[DFT (r2SCAN)] rhombohedral BaBiO3, neutral missing oxygen atom (VO), O-rich growth conditions: defect formation energy = 1.82 eV
[DFT (r2SCAN)] Ag2BeSnTe4 (I-42m): lowest optical phonon at the zone centre (negative if imaginary) = 37.89 cm⁻¹, mean lattice thermal conductivity at 300 K = 2.036 W/(m K), lattice thermal conductivity across the c axis at 300 K = 2.239 W/(m K), mean lattice thermal conductivity at 300 K with a single isotope of each element = 2.050 W/(m K)
[DFT (r2SCAN)] ordered In0.5Ga1.5O3 (Cm): electrons per atom (filled shells, In 5s) = 0.5, band centre from the valence band top (filled shells, In 5s) = -4.59 eV, electrons per atom (filled shells, In 5p) = 0.7, band centre from the valence band top (filled shells, In 5p) = -2.88 eV, electrons per atom (filled shells, Ga 4s) = 0.5, band centre from the valence band top (filled shells, Ga 4s) = -5.72 eV
[r²SCAN+U] F5K2Ni (P4/mmm): nearest neighbours (Ni–F) = 1.81 Å, nearest neighbours (K–F) = 2.83 Å